At the r2SCAN+rVV10 level, Cmcm La3TaO7(001) on F-43m LuNiSb(110) shows a separation work of 1.54 J/m², a d_min (film–substrate) of 2.02 Å and an interface dipole of -0.20 eV. At the r2SCAN level, TiSb2 [No. 12] shows a Ti 3d projected DOS at the Fermi level (states/eV per Ti atom) of 1.38, a Sb 5s projected DOS at the Fermi level (states/eV per Sb atom) of 0.014 and a Sb 5p projected DOS at the Fermi level (states/eV per Sb atom) of 0.35. According to r2SCAN, TlFeS2 [No. 12] has a magnetic transition temperature from mean-field theory (MFT) of 2140 K, a Weiss constant θ of -2520 K, a magnon bandwidth W of 258 meV, a highest magnon speed of 100 km/s and a smallest spin wave velocity of 12 km/s. At the HSE06 level, YCuO2 [P-6m2] (temperature: 300) shows a BTE-predicted c-direction phonon thermal conductivity κph at 300 K in HSE06 of 18.64 W/m·K.